Calculated properties

HfP₂S₆ [Fdd2] | PET-MAD-S 1.6 (machine-learned potential) | volume of the unit cell (Z = 8): 1982 Å³ | volume per atom: 27.52 Å³
B₂Ga₂LuY₃ [Cm] | SG4 | volume of the unit cell: 307.7 Å³ | number of formula units Z: 2
AlGa₃In₂P₆ [Cm] | PET-OMAD-S (machine-learned potential) | volume of the unit cell: 525.8 Å³ | number of formula units Z: 2
NbSe₅Te₃Zr₃ [P3m1] | BEEF-vdW | volume of the unit cell: 346.4 Å³ | number of formula units Z: 1
MgNiTe₂ [P-3m1] | DFT (r2SCAN) | volume of the unit cell (4 atoms): 92.32 Å³
Ga₃NP₂ [P3m1] | r²SCAN+rVV10 | volume of the unit cell (6 atoms): 102.4 Å³
AsGePZn [I2₁2₁2₁] | DFT (r2SCAN) | volume of the unit cell: 338.6 Å³ | number of atoms in the cell: 16 | volume per atom: 21.17 Å³
Cd₃O₄Zn [Pm-3m] | SevenNet-l3i5 (machine-learned potential) | volume of the unit cell: 103.9 Å³ | number of formula units Z: 1
As₃Sr [C2/m] | MACE-MPA-0 (machine-learned potential) | volume of the unit cell (Z = 4): 408.2 Å³
Ac₄BaP₄S [I4/m] | DFT (r2SCAN) | volume of the unit cell (Z = 2): 635.8 Å³
AgAl₂Ti [Fm-3m] | DFT (PBEsol) | volume of the unit cell (Z = 4): 253.2 Å³
GeLa₂MgO₆ [P4/mmm] | DFT (r2SCAN) | volume of the unit cell: 115.9 Å³ | number of atoms in the cell: 10 | volume per atom: 11.59 Å³